Simulation summary

| compound | symmetry | method | bulk modulus [GPa] |
|---|---|---|---|
| CsInTe2 | I-4m2, #119 | SG4 | 22 |